1. Ca3Al2P4 (space group C2/c, monoclinic), at 600 K: DFT-r2SCAN phonon thermal conductivity along the a axis 1.4 W m-1 K-1, κ_L,b 1.4 W m-1 K-1, lattice thermal conductivity κ_l in the c direction 1.3 W m-1 K-1
2. CuNiF6 (space group R-3), at 300 K: r2SCAN+U phonon thermal conductivity along the a axis 10 W m-1 K-1, κ_L,b 10 W m-1 K-1, lattice thermal conductivity κ_l in the c direction 15 W m-1 K-1
3. NaTbSe2 (space group R-3m, rhombohedral), at 300 K: r2SCAN+rVV10 phonon thermal conductivity along the a axis 4.8 W m-1 K-1, κ_L,b 4.8 W m-1 K-1, lattice thermal conductivity κ_l in the c direction 1.7 W m-1 K-1
4. YSnF7 (space group P21/c), at 300 K: DFT-r2SCAN phonon thermal conductivity along the a axis 2.4 W m-1 K-1, κ_L,b 2.3 W m-1 K-1, lattice thermal conductivity κ_l in the c direction 2.5 W m-1 K-1